Calculated properties

compound	symmetry	case	theory	mean Sb–neighbor distance (6 nearest neighbors) [Å]	mean Bi–neighbor distance (6 nearest neighbors) [Å]
BiSbSc3Te	P2/c	(2+2) SL	r²SCAN	2.920	2.972